First-principles data

DFT-r2SCAN run on MnNiRh₆ (P4/mmm, tetragonal) finished: energy above hull = 36 meV/atom, cohesive energy = 5.15 eV/atom, states at Fermi level = 1.20 per eV per atom, unenhanced Sommerfeld coefficient = 22.56 mJ/(mol K²), density = 11.33 g/cm³
DFT-r2SCAN run on Sc₂ZnGa₃ (P3m1, trigonal) finished: energy above hull = 1 meV/atom, cohesive energy = 3.63 eV/atom, states at Fermi level = 0.43 per eV per atom, unenhanced Sommerfeld coefficient = 6.12 mJ/(mol K²), density = 5.79 g/cm³